## YCu2F6 [C2/m]
r2SCAN+U results
spin polarisation of the current: -100 %

## Cr2VO6 [Pbcn]
r2SCAN+U results
spin polarisation of the current: 100 %